## BGa2LaRu2 in P4/mmm
r2SCAN meta-GGA results
formation energy: -0.68 eV/atom

## thallic phosphate in Cmcm
HSE06 hybrid DFT results
theoretical band gap: 2.57 eV

## Ni4O8Rb in P2_1/m
r²SCAN+rVV10 results
density: 5.02 g/cm³
cohesive energy: 4.44 eV/atom

## AgCuSe in Cmcm
HSE06 hybrid DFT results
theoretical band gap: 0.69 eV

## I3LiLu in P6_322
r²SCAN+rVV10 results
density: 5.81 g/cm³
energy above competing phases: 114 meV/atom
cohesive energy: 3.37 eV/atom
states at Fermi level: 0.31 per eV per atom

## Te8S in C2
DFT (PBEsol) results
remark: without LO-TO splitting
highest zone-center phonon frequency: 230 cm-1

## rock-salt lanthanum monoselenide in Fm-3m
DFT (PBE) results
density of states within about 0.2 eV of the Fermi level: 0.614 states/eV per atom
mean Fermi velocity: 6.754 10⁵ m/s

## B6CaSc2 in P6/mmm
r2SCAN meta-GGA results
formation energy: -0.68 eV/atom

## Bi2S7Se5Y6 in Pm
r²SCAN+D4 results
energy above competing phases: 59 meV/atom

## lanthanum lutetium oxide in P3m1
DFT-LDA results
lowest optical phonon at the zone centre (negative if imaginary): 104.1 cm⁻¹
mean electronic relative permittivity: 4.634
long-wavelength refractive index (mean over directions): 2.153
birefringence (extraordinary less ordinary index): -0.030

## BiMoO6Sc in Pca2_1
r2SCAN meta-GGA results
electronic permittivity: 5.43
lowest optical vibration at Γ: 49 cm⁻¹
highest vibration at Γ, with the longitudinal shift: 914 cm⁻¹
mean frequency of the polar vibrations: 128 cm⁻¹

## hexagonal tungsten monocarbide in P-6m2
SevenNet-0 (machine-learned potential) results
lowest optical phonon at the zone centre (negative if imaginary): 402.2 cm⁻¹

## FeO4SmSr in Aem2
r²SCAN+U results
volume: 13.2 Å³/atom

## Ac4F2S3 in R-3m
r²SCAN+rVV10 results
net magnetic moment: 0.06 μB/atom

## double perovskite Ba2O6TaTb in I4/m
Boltzmann equation in r²SCAN results
share of the lattice thermal conductivity that is tunnelling between modes at 300 K by the Boltzmann equation in r2SCAN: 25 %
mean lattice thermal conductivity at 300 K by the Boltzmann equation in r2SCAN: 1.84 W/(m K)
ratio of the lattice thermal conductivity in r2SCAN at 300 K in the best direction to that in the worst: 1.1
lattice thermal conductivity in r2SCAN at 300 K in the worst direction: 1.80 W/(m K)
mean width of the phonons, as a share of their frequency, in r2SCAN at 300 K: 5.5 %

## Au2O3 in Fdd2
r²SCAN+rVV10 results
density: 11.32 g/cm³
energy above competing phases: -63 meV/atom
cohesive energy: 3.41 eV/atom
expt.: density 11.33 g/cm³